tetragonal Sc₂TiIr₃ in P4/mmm, tetragonal | r2SCAN | DOS at the Fermi level: 0.42 per eV per atom